Calculations on Ti$_{3}$Bi (Pm$\bar{3}$n) with r²SCAN yield a N_3d(E$_{F}$) of Ti in states/(eV·Ti atom) of 0.63, a N_6s(E$_{F}$) of Bi in states/(eV·Bi atom) of 0.003 and a N_6p(E$_{F}$) of Bi in states/(eV·Bi atom) of 0.054.
Calculations on hole transport in Sr$_{3}$ScIrO$_{6}$ (R$\bar{3}$c) with HSE06 + SOC (remark: The holes are so heavy that they may hop rather than move in bands, which the calculation assumes) yield a S at carrier concentration 1e+18 cm⁻³ and T = 600 K of 799 μV/K, a S at carrier concentration 1e+19 cm⁻³ and T = 600 K of 601 μV/K, a S at carrier concentration 1e+20 cm⁻³ and T = 600 K of 402 μV/K and a S at carrier concentration 1e+21 cm⁻³ and T = 600 K of 197 μV/K.
Calculations on Cu2HgSnSSe3 (Cm) with vdW-DF-cx yield a theoretical energy band gap of 0.00 eV.
With GGA-PBEsol, we obtain for Mg$_{3}$PI$_{3}$ (Pm) a bulk modulus of 19 GPa.
Calculations on neutral antisite Te on the Cl sublattice (TeCl) in SbTeCl (P3m1) (27-atom cell) with LDA+SOC (remark: doubtful: the smearing may have much effect on the result) yield a net spin magnetisation per cell of 0.016 μ_B and a maximum spin magnetic moment on a single atom of 0.001 μ_B.
With r2SCAN+rVV10, we obtain for AgCrO$_{4}$ (P2$_{1}$/c) a 4d orbital population per Ag atom (occupied states) of 9.3, an Ag 4d-band center vs. VBM (occupied states) of -2.81 eV, a 3d orbital population per Cr atom (occupied states) of 3.9, a Cr 3d-band center vs. VBM (occupied states) of -4.16 eV, a 2p orbital population per O atom (occupied states) of 4.7 and an O 2p-band center vs. VBM (occupied states) of -3.00 eV.
Calculations on Mn$_{2}$HfSe$_{6}$ (C2/m) (at 300 K) with r2SCAN+rVV10 yield a 50% thermal conductivity accumulation frequency of 41 cm^-1 and a 90% thermal conductivity accumulation frequency of 98 cm^-1.
Calculations on Cd$_{2}$SnO$_{4}$ (dicadmium stannate) (Pbam) (+0.75% uniaxial strain along [001]) with PET-MAD-S 1.6+D3(BJ) (machine-learned potential) yield a mean κ$_{lat}$ (T = 300 K) of 7.229 W m-1 K-1 and an isotopically pure lattice thermal conductivity κ$_{pure}$ at 300 K, averaged over x, y and z of 7.317 W m-1 K-1.